crystal, symmetry, case, observed, theory, calculated min. direct gap [eV]
Sr2ZrTiO6, P4/mmm, on the lattice of Ca2ZrTiO6, -, GW (G₀W₀@r²SCAN), 4.065
Bi2O3, "R-3c, no. 167", -, "Bi2O3 (β, tetragonal, P-421c): band gap = 2.58 eV", HISS+SOC, 3.799
TiBaN2, "I-42d, no. 122", -, -, optB88-vdW, 1.922
AlGa2As3, "I-4m2, no. 119", +1% biaxial strain in the (001) plane, -, DFT-PBEsol, 0.691